First-principles data

Within r2SCAN, sodium triniobate (#15) is found to have a cell volume V (48 atoms) of 587.1 Å³.
Within r2SCAN, Pb(CO3)2 (Pa-3) is found to have a volume of the conventional unit cell of 455.0 Å³, a number of formula units Z of 4 and a volume per atom of 12.64 Å³.
C4HClN2S2 (#14) was studied in vdW-DF2, where its conventional cell volume (40 atoms) equals 687.8 Å³.
MgCd2BeS4 (#82) was studied in r2SCAN+rVV10, where its unit cell volume equals 339.0 Å³ and its number of atoms in the cell equals 16.
Within LDA, Nb2WVO8 (P2/m) is found to have a cell volume V of 129.2 Å³ and a number of formula units Z of 1.
Within PBEsol, η-AuSn4 (#68) is found to have a unit cell volume (20 atoms) of 496.1 Å³ and a volume per atom of 24.80 Å³.
La4AuAsSe2 (P2/m) was studied in r2SCAN+rVV10, where its unit cell volume (Z = 1) equals 231.7 Å³.
Within HSE06, Mg3Au4Ga (#123) is found to have a unit cell volume (8 atoms) of 140.9 Å³.
CoPt2Cu (#166) was studied in r2SCAN, where its cell volume V (hexagonal axes) equals 162.6 Å³ and its number of atoms in the cell equals 12.
Within PBEsol, Hf2CrN (#194) (remark: not the ground state) is found to have a unit cell volume (8 atoms) of 116.9 Å³ and a volume per atom of 14.61 Å³.
Within PBEsol, Al5P2As3 (C2) is found to have a unit cell volume of 436.9 Å³ and a number of formula units Z of 2.
Within PBEsol, Ge2BiSbTe5 (#8) is found to have a conventional cell volume of 551.6 Å³ and a number of formula units Z of 2.
Within mBEEF, Hg4ZnS4Se (#160) is found to have a unit-cell volume (hexagonal axes) of 767.3 Å³ and a number of formula units Z of 3.
Within PBEsol, AuGeBi (#156) is found to have a unit cell volume of 69.05 Å³ and a number of formula units Z of 1.
Within r2SCAN+rVV10, In6ICl5 (#12) is found to have a unit-cell volume (24 atoms) of 733.7 Å³.
Within r2SCAN, HfTiFe3Sb2 (#1) is found to have a cell volume of 324.0 Å³ and a number of formula units Z of 3.
Y4Bi3Sb (#221) was studied in PBE, where its unit cell volume equals 250.0 Å³ and its number of formula units Z equals 1.
ScGaTe3 (#156) was studied in PBE+D3(BJ), where its unit cell volume equals 153.0 Å³ and its number of formula units Z equals 1.
Within LDA, In2Te2S (Cm) is found to have a unit-cell volume (Z = 2) of 303.7 Å³ and a volume per atom of 30.37 Å³.
NbVMoSi6 (#3) was studied in PBE, where its volume of the conventional unit cell equals 123.5 Å³ and its number of formula units Z equals 1.
Within r2SCAN+rVV10, LiH2F3 (Pnma) is found to have a conventional cell volume of 190.8 Å³ and a number of formula units Z of 4.
Within MACE-MPA-0 (machine-learned potential), Ag3InSnBi (#146) (remark: doubtful) is found to have a unit-cell volume (hexagonal axes, 18 atoms) of 422.8 Å³.
Within PET-MAD-S 1.6 (machine-learned potential), AgPbF6 (#2) is found to have a volume of the conventional unit cell of 124.6 Å³ and a number of formula units Z of 1.
Within PBEsol, NaGeH3 (P21/m) (remark: doubtful: it relaxed to a cell whose proportions differ from the given one's by over 8%) is found to have a cell volume V (Z = 2) of 132.0 Å³.
Cu3BiTe4 (I4/mmm) was studied in HSE06, where its volume of the conventional unit cell (16 atoms) equals 389.7 Å³ and its volume per atom equals 24.35 Å³.
Within LDA, HgMgZnS2Se (#6) is found to have a unit cell volume (12 atoms) of 275.0 Å³.
Within SevenNet-0+D3(BJ) (machine-learned potential), MgAcGeBr (#166) is found to have a unit cell volume (hexagonal axes, Z = 6) of 691.9 Å³ and a volume per atom of 28.83 Å³.
Within SevenNet-l3i5 (machine-learned potential), PbMgSSe (P4/mmm) is found to have a cell volume of 98.48 Å³, a number of atoms in the cell of 4 and a volume per atom of 24.62 Å³.
Within PET-OMAD-S (machine-learned potential), WPb2 (#180) is found to have a unit cell volume (9 atoms) of 195.6 Å³.
Within rigid-ion Morse (force field), SrAl2TiO6 (#123) is found to have a unit-cell volume of 103.5 Å³ and a number of formula units Z of 1.
Li4Ni2Cr3O9 (#5) was studied in r2SCAN+U, where its conventional cell volume (Z = 2) equals 308.2 Å³.
K2NiF4-type rubidium tetrafluoromanganate(II) was studied in r2SCAN+rVV10, where its cell volume equals 242.3 Å³, its number of atoms in the cell equals 14 and its volume per atom equals 17.31 Å³.